Hf$_3$GeAs$_2$ [Immm, #71] / r2SCAN meta-GGA / bare intraband plasma frequency ħω_p 5.58 eV / smallest eigenvalue of the unscreened plasma frequency tensor 5.34 eV / lowest plasmon energy 19.20 eV / absorptance averaged over the solar spectrum in the opaque limit 49 % / luminous transmittance T$_{lum}$ for a 10 nm thin film 34 % / spectral width of the indefinite-permittivity range 0.00 eV
LiEuGe$_2$ [Pnma, #62] / r2SCAN meta-GGA / bare intraband plasma frequency ħω_p 1.77 eV / smallest eigenvalue of the unscreened plasma frequency tensor 1.39 eV / lowest plasmon energy 13.94 eV / absorptance averaged over the solar spectrum in the opaque limit 59 % / luminous transmittance T$_{lum}$ for a 10 nm thin film 35 % / spectral width of the indefinite-permittivity range 0.00 eV
HfTaCo [Fmmm, #69] / r2SCAN meta-GGA / bare intraband plasma frequency ħω_p 2.75 eV / smallest eigenvalue of the unscreened plasma frequency tensor 2.37 eV / lowest plasmon energy 19.50 eV / −ε′/ε″ (633 nm) 0.18 / absorptance averaged over the solar spectrum in the opaque limit 38 % / luminous transmittance T$_{lum}$ for a 10 nm thin film 21 %
YSc$_5$Pd$_6$ [Cmmm, #65] / r2SCAN meta-GGA / bare intraband plasma frequency ħω_p 5.98 eV / smallest eigenvalue of the unscreened plasma frequency tensor 5.85 eV / lowest plasmon energy 10.80 eV / −ε′/ε″ (633 nm) 0.93 / absorptance averaged over the solar spectrum in the opaque limit 38 % / luminous transmittance T$_{lum}$ for a 10 nm thin film 57 %
SrIrPdGaSn [P4/nmm, #129] / r2SCAN meta-GGA / bare intraband plasma frequency ħω_p 4.33 eV / smallest eigenvalue of the unscreened plasma frequency tensor 3.25 eV / lowest plasmon energy 12.59 eV / −ε′/ε″ (633 nm) 0.55 / absorptance averaged over the solar spectrum in the opaque limit 39 % / luminous transmittance T$_{lum}$ for a 10 nm thin film 32 %
Ti$_2$Nb$_4$Mo$_3$ [P$\bar{3}$m1, #164] / r2SCAN meta-GGA / bare intraband plasma frequency ħω_p 4.84 eV / lowest plasmon energy 10.82 eV / −ε′/ε″ (633 nm) 0.09 / absorptance averaged over the solar spectrum in the opaque limit 32 % / luminous transmittance T$_{lum}$ for a 10 nm thin film 17 % / spectral width of the indefinite-permittivity range 0.00 eV
Co$_5$Al [Cmmm, #65] / r2SCAN meta-GGA / bare intraband plasma frequency ħω_p 5.83 eV / smallest eigenvalue of the unscreened plasma frequency tensor 5.34 eV / −ε′/ε″ (633 nm) 0.38 / absorptance averaged over the solar spectrum in the opaque limit 33 % / luminous transmittance T$_{lum}$ for a 10 nm thin film 23 % / mean imaginary part of the interband dielectric function from 800 to 2500 nm 41
Ba$_2$AgZn$_3$Al$_4$ [P$\bar{4}$m2, #115] / r2SCAN meta-GGA / bare intraband plasma frequency ħω_p 4.69 eV / smallest eigenvalue of the unscreened plasma frequency tensor 3.99 eV / lowest plasmon energy 11.07 eV / −ε′/ε″ (633 nm) 0.10 / absorptance averaged over the solar spectrum in the opaque limit 38 % / luminous transmittance T$_{lum}$ for a 10 nm thin film 26 %